First-principles data

Within r2SCAN+U, rhombohedral Pb₂CoTeO₆ (space group #148) is found to have a formation energy of -1.31 eV atom⁻¹. Within r2SCAN+rVV10, monoclinic LiEuGdTe₃ (space group #12) is found to have a formation energy of -1.63 eV atom⁻¹.